Computed values

Compound; Symmetry; Functional; Enthalpy of formation [eV/atom]
wolframite indium tantalate; P2/c; rev-vdW-DF2; -2.50
Ta3NbRu2; C2/m; PBEsol; -0.25